Computed values

Compound & Symmetry & Theory & Result \\
\hline
monoclinic ZnSeF & C2, monoclinic & PBEsol & unit cell volume (Z = 4) 250.0 Å³ \\
trigonal RuCoNiSi$_{6}$ & P3m1, trigonal & r²SCAN+rVV10 & unit cell volume 120.2 Å³; number of formula units Z 1 \\
monoclinic Sr$_{2}$SeS$_{2}$ & C2/m, monoclinic & PET-MAD-S 1.6 (machine-learned potential) & volume of the conventional unit cell (Z = 2) 273.3 Å³; volume per atom 27.33 Å³ \\
α-quartz SiO2 & P3221 & rigid-ion Morse (force field) & volume of the unit cell 114.1 Å³; number of formula units Z 3 \\
tetragonal LaPdAuSnGe & P4/nmm, tetragonal & r2SCAN & volume of the conventional unit cell (10 atoms) 218.4 Å³; volume per atom 21.84 Å³ \\
monoclinic K$_{2}$Hf$_{3}$O$_{6}$(O$_{2}$) & C2/m, monoclinic & HSEsol & unit cell volume 859.0 Å³; number of atoms in the cell 52; volume per atom 16.52 Å³ \\
Y8C2BiP3 & Amm2 & PBEsol & volume of the unit cell 633.9 Å³; number of atoms in the cell 28 \\
triclinic Zn$_{2}$(SeO$_{3}$)(SeO$_{4}$) & P1, triclinic & r2SCAN & cell volume (11 atoms) 155.7 Å³ \\
orthorhombic Cr$_{2}$OSI$_{2}$ & Pmm2, orthorhombic & LDA & volume of the conventional unit cell 130.9 Å³; number of formula units Z 1 \\
trigonal Mo$_{8}$BS$_{16}$Br$_{3}$ & P$\bar{3}$, trigonal & r²SCAN+rVV10 & unit-cell volume 1115 Å³; number of atoms in the cell 56; volume per atom 19.91 Å³ \\
rhombohedral SrAl$_{2}$PbO$_{6}$ & R32, rhombohedral & PBE & unit cell volume (hexagonal axes) 331.1 Å³; number of formula units Z 3 \\
PtCo3SnS2 & R-3m & PBEsol & unit cell volume (hexagonal axes, Z = 3) 304.1 Å³; volume per atom 14.48 Å³ \\
aragonite calcium carbonate & - & r²SCAN+D3(BJ) & unit cell volume 221.1 Å³; number of atoms in the cell 20; volume per atom 11.06 Å³ \\
rhombohedral ZnAl$_{10}$O$_{16}$ & R3m, rhombohedral & r²SCAN+rVV10 & conventional cell volume (hexagonal axes, 81 atoms) 747.6 Å³ \\
tetragonal Ru$_{2}$Co$_{3}$Al$_{5}$ & P4/mmm, tetragonal & r²SCAN+rVV10 & volume of the conventional unit cell (10 atoms) 120.6 Å³ \\
tetragonal FePtCo$_{6}$ & P4/mmm, tetragonal & PBEsol & unit cell volume (8 atoms) 90.12 Å³ \\
trigonal dithallium selenide (Tl$_{2}$Se) & P31m, trigonal & r²SCAN+rVV10 & conventional cell volume 277.5 Å³; number of formula units Z 3 \\
tetragonal FeCo$_{2}$In$_{4}$ & I4/mmm, tetragonal & SevenNet-l3i5 (machine-learned potential) & cell volume V (14 atoms) 247.4 Å³ \\
rhombohedral LiCoMnF$_{6}$ & R3, rhombohedral & r²SCAN+U & unit-cell volume (hexagonal axes) 305.9 Å³; number of atoms in the cell 27; volume per atom 11.33 Å³ \\
rhombohedral Sc$_{4}$PtAu$_{2}$Ga & R$\bar{3}$m, rhombohedral & PET-OMat-S (machine-learned potential) & cell volume (hexagonal axes, Z = 3) 461.2 Å³; volume per atom 19.22 Å³ \\
MgZrRhIn & F-43m & rSCAN & unit cell volume (16 atoms) 297.3 Å³ \\
monoclinic ordered ZnMo$_{0.5}$W$_{0.5}$S$_{4}$ & P2, monoclinic & r²SCAN+rVV10+SOC & unit cell volume (12 atoms) 245.4 Å³ \\
tetragonal TaCo$_{4}$ & I4/m, tetragonal & PET-OMat-S (machine-learned potential) & cell volume V 119.8 Å³; number of formula units Z 2 \\
rhombohedral ZnPbF$_{6}$ & R$\bar{3}$, rhombohedral & r²SCAN+SOC & unit cell volume (hexagonal axes, 24 atoms) 331.1 Å³; volume per atom 13.80 Å³ \\